DFT results

Q: What does r2SCAN give for hexagonal TiPtP in No. 189?
A: The resistivity × MFP, worst axis is 20.6 ×10⁻¹⁶ Ω m² and the current spin polarization is -3 %.

Q: What does r2SCAN give for orthorhombic Ti2AuZn in No. 47?
A: The resistivity × MFP, worst axis is 18.4 ×10⁻¹⁶ Ω m².